First-principles data

Within PBEsol, Sc8Y (I4/mmm) is found to have an incompressibility of 52 GPa.
Within Stillinger-Weber (force field), Zn3HgS2Te2 (R3m) is found to have an incompressibility of 87 GPa.
Within PBEsol, InSc2Zn (Cmcm) is found to have an incompressibility of 79 GPa.
CrB-type GaSc was studied in PBEsol, where its incompressibility equals 83 GPa.
Within r2SCAN, InPd5Ge (P4/mmm) is found to have an incompressibility of 160 GPa.
Ir2YP2 (P4/nmm) was studied in SevenNet-l3i5 (machine-learned potential), where its incompressibility equals 183 GPa.
Within r2SCAN, ZnNb4Ta3 (P4/mmm) is found to have an incompressibility of 181 GPa.
Measurements on NbLiO3 (trigonal, R3c) find a bulk modulus of 117.38 GPa (single crystal, 298 K, Hill average of single-crystal constants, adiabatic, ultrasonic pulse). NbLiO3 (R3m) was studied in r2SCAN, where its incompressibility equals 137 GPa.
TlPr3 (Pm-3m) was studied in r2SCAN, where its incompressibility equals 41 GPa.
Hf3Zr3Al2 (R32) was studied in r2SCAN, where its incompressibility equals 105 GPa.
Ba2SeS (R-3m) was studied in r2SCAN+rVV10, where its incompressibility equals 44 GPa.
Mg7CrTa16O48 (Fmmm) was studied in PBEsol, where its incompressibility equals 188 GPa.
HfGaN2 (P3m1) was studied in r2SCAN, where its incompressibility equals 185 GPa.
Within r2SCAN+U, Fe4MgP12O36 (P1) is found to have an incompressibility of 82 GPa.
Fe7Zn2O12 (C2/m) was studied in r2SCAN+U, where its incompressibility equals 191 GPa.
Ni2CuSrF8 (Cmmm) was studied in r2SCAN+U, where its incompressibility equals 83 GPa.